Simulation summary

With DFT (r2SCAN), we obtain for Sc2Ni3Si in R-3m, #166 a bulk resistivity times mean free path along the axis where the product is largest of 16.2 ×10⁻¹⁶ Ω m². With DFT (r2SCAN), we obtain for Pt3Ag2Au in P-3m1 a bulk resistivity times mean free path along the axis where the product is largest of 17.1 ×10⁻¹⁶ Ω m². With DFT (r2SCAN), we obtain for CaFe2AsN in Cmcm, #63 a bulk resistivity times mean free path along the axis where the product is largest of 693 ×10⁻¹⁶ Ω m². Calculations on Ho5NiPb3 in P63/mcm with DFT (r2SCAN) yield a bulk resistivity times mean free path along the axis where the product is largest of 37.9 ×10⁻¹⁶ Ω m². With DFT (r2SCAN), we obtain for CaNi5P3 in Cmcm a bulk resistivity times mean free path along the axis where the product is largest of 27.8 ×10⁻¹⁶ Ω m². With DFT (r2SCAN), we obtain for Nb2Ru3In2 in R-3m, #166 a bulk resistivity times mean free path along the axis where the product is largest of 20.5 ×10⁻¹⁶ Ω m². Calculations on EuNi5In in R-3m with DFT (r2SCAN) yield a bulk resistivity times mean free path along the axis where the product is largest of 23.2 ×10⁻¹⁶ Ω m² and a spin polarization of the current of -28 %. Calculations on CuCrTeO6 in P4_2nm, #102 with r2SCAN+U yield a bulk resistivity times mean free path along the axis where the product is largest of 605 ×10⁻¹⁶ Ω m² and a spin polarization of the current of 100 %. With DFT (r2SCAN), we obtain for YSc5Cu6 in Immm a bulk resistivity times mean free path along the axis where the product is largest of 12.2 ×10⁻¹⁶ Ω m². With DFT (r2SCAN), we obtain for ZrTiTe in Pnma, #62 a bulk resistivity times mean free path along the axis where the product is largest of 38.5 ×10⁻¹⁶ Ω m². With DFT (r2SCAN), we obtain for Ni12IrZn3 in P4/mmm a bulk resistivity times mean free path along the axis where the product is largest of 18.8 ×10⁻¹⁶ Ω m² and a spin polarization of the current of 26 %. With DFT (r2SCAN), we obtain for TiTa2NbB4 in Pmm2, #25 a bulk resistivity times mean free path along the axis where the product is largest of 23.8 ×10⁻¹⁶ Ω m². Calculations on V6CrFe5 in Immm with DFT (r2SCAN) yield a bulk resistivity times mean free path along the axis where the product is largest of 15.3 ×10⁻¹⁶ Ω m² and a spin polarization of the current of 45 %. With DFT (r2SCAN), we obtain for LaRhPd4 in Cmmm, #65 a bulk resistivity times mean free path along the axis where the product is largest of 16.8 ×10⁻¹⁶ Ω m². With DFT (r2SCAN), we obtain for LaZnGa6 in P4/mmm, #123 a bulk resistivity times mean free path along the axis where the product is largest of 40.9 ×10⁻¹⁶ Ω m². With DFT (r2SCAN), we obtain for Ti3FeNi2 in P4/mmm, #123 a bulk resistivity times mean free path along the axis where the product is largest of 13.5 ×10⁻¹⁶ Ω m² and a spin polarization of the current of -35 %. With DFT (r2SCAN), we obtain for Sc6Ni2Cu in Immm, #71 a bulk resistivity times mean free path along the axis where the product is largest of 36.0 ×10⁻¹⁶ Ω m². Calculations on Mg4Au2Ga5 in P2/m, #10 with DFT (r2SCAN) yield a bulk resistivity times mean free path along the axis where the product is largest of 16.1 ×10⁻¹⁶ Ω m². With DFT (r2SCAN), we obtain for Mg5HfAu6 in Immm a bulk resistivity times mean free path along the axis where the product is largest of 17.8 ×10⁻¹⁶ Ω m². Calculations on Ta4N5 in I4/m, #87 with DFT (r2SCAN) yield a bulk resistivity times mean free path along the axis where the product is largest of 37.9 ×10⁻¹⁶ Ω m². With DFT (r2SCAN), we obtain for BaAgZnGa2 in I-4m2, #119 a bulk resistivity times mean free path along the axis where the product is largest of 15.9 ×10⁻¹⁶ Ω m². With DFT (r2SCAN), we obtain for Au2NiAl in P4/mmm, #123 a bulk resistivity times mean free path along the axis where the product is largest of 17.8 ×10⁻¹⁶ Ω m². With DFT (r2SCAN), we obtain for C14 LuTc2 a bulk resistivity times mean free path along the axis where the product is largest of 11.8 ×10⁻¹⁶ Ω m². Calculations on LaNiRhSb2 in P4/nmm, #129 with DFT (r2SCAN) yield a bulk resistivity times mean free path along the axis where the product is largest of 50.5 ×10⁻¹⁶ Ω m². Calculations on Ta6Mn5Co in Immm, #71 with DFT (r2SCAN) yield a bulk resistivity times mean free path along the axis where the product is largest of 23.9 ×10⁻¹⁶ Ω m² and a spin polarization of the current of -30 %. With DFT (r2SCAN), we obtain for Y2Cu3Si in Pmm2, #25 a bulk resistivity times mean free path along the axis where the product is largest of 14.9 ×10⁻¹⁶ Ω m². Calculations on Ba3CaRh2O9 in C2/c with DFT (r2SCAN) yield a bulk resistivity times mean free path along the axis where the product is largest of 127 ×10⁻¹⁶ Ω m² and a spin polarization of the current of -100 %. Calculations on ScMgZn2 in Cmcm, #63 with DFT (r2SCAN) yield a bulk resistivity times mean free path along the axis where the product is largest of 18.4 ×10⁻¹⁶ Ω m². Calculations on Ca3AuGa3 in C2/m with DFT (r2SCAN) yield a bulk resistivity times mean free path along the axis where the product is largest of 30.5 ×10⁻¹⁶ Ω m². Calculations on RhPt2Ag in R-3m, #166 with DFT (r2SCAN) yield a bulk resistivity times mean free path along the axis where the product is largest of 12.3 ×10⁻¹⁶ Ω m² and a spin polarization of the current of 3 %. Calculations on Rh2AuIn2 in P4/mbm, #127 with DFT (r2SCAN) yield a bulk resistivity times mean free path along the axis where the product is largest of 16.7 ×10⁻¹⁶ Ω m². With DFT (r2SCAN), we obtain for IrZn8 in I4/mmm, #139 a bulk resistivity times mean free path along the axis where the product is largest of 11.1 ×10⁻¹⁶ Ω m².